DFT results

ErCuAl (space group No. 189); r²SCAN; reflectance (450 nm) 54 %; reflectance (550 nm) 54 %; reflectance (633 nm) 54 %; reflectance (650 nm) 55 %
Ba₂Pd₅Si₄ (space group No. 64); r²SCAN; reflectance (450 nm) 35 %; reflectance (550 nm) 42 %; reflectance (633 nm) 51 %; reflectance (650 nm) 52 %
CoNiAl2 (space group P4/mmm); r²SCAN; reflectance (450 nm) 39 %; reflectance (550 nm) 36 %; reflectance (633 nm) 44 %; reflectance (650 nm) 45 %
ScZrCoIr (space group No. 216); r²SCAN; reflectance (450 nm) 47 %; reflectance (550 nm) 49 %; reflectance (633 nm) 46 %; reflectance (650 nm) 45 %
YScAl (space group No. 63); r²SCAN; reflectance (450 nm) 54 %; reflectance (550 nm) 54 %; reflectance (633 nm) 54 %; reflectance (650 nm) 54 %
Zr₃Ir₄Ge₂Si₂ (space group No. 71); r²SCAN; reflectance (450 nm) 49 %; reflectance (550 nm) 47 %; reflectance (633 nm) 49 %; reflectance (650 nm) 49 %
Zr2Ni3CuIn2 (space group P3m1); r²SCAN; reflectance (450 nm) 49 %; reflectance (550 nm) 50 %; reflectance (633 nm) 45 %; reflectance (650 nm) 43 %
Fe₃InGe₂ (space group No. 191); r²SCAN; reflectance (450 nm) 49 %; reflectance (550 nm) 57 %; reflectance (633 nm) 53 %; reflectance (650 nm) 54 %
Ba₃ZnTe₂O₉ (space group No. 164); r²SCAN; reflectance (450 nm) 10 %; reflectance (550 nm) 11 %; reflectance (633 nm) 10 %; reflectance (650 nm) 12 %
Sc₄RuGa₃ (space group No. 123); r²SCAN; reflectance (450 nm) 56 %; reflectance (550 nm) 55 %; reflectance (633 nm) 58 %; reflectance (650 nm) 58 %
Ca₂Rh₅InSi₂ (space group No. 127); r²SCAN; reflectance (450 nm) 45 %; reflectance (550 nm) 52 %; reflectance (633 nm) 57 %; reflectance (650 nm) 57 %
ordered Ba₀.₅Sr₀.₅In (space group No. 25); r²SCAN; reflectance (450 nm) 61 %; reflectance (550 nm) 57 %; reflectance (633 nm) 52 %; reflectance (650 nm) 51 %
Ca₂Rh₂Sn (space group No. 127); r²SCAN; reflectance (450 nm) 54 %; reflectance (550 nm) 52 %; reflectance (633 nm) 47 %; reflectance (650 nm) 48 %
BaPdAuGa₂ (space group No. 129); r²SCAN; reflectance (450 nm) 59 %; reflectance (550 nm) 67 %; reflectance (633 nm) 72 %; reflectance (650 nm) 71 %
La₂Zn (space group No. 63); r²SCAN; reflectance (450 nm) 65 %; reflectance (550 nm) 68 %; reflectance (633 nm) 68 %; reflectance (650 nm) 68 %
Mg₃Rh₂In (space group No. 65); r²SCAN; reflectance (450 nm) 40 %; reflectance (550 nm) 50 %; reflectance (633 nm) 54 %; reflectance (650 nm) 54 %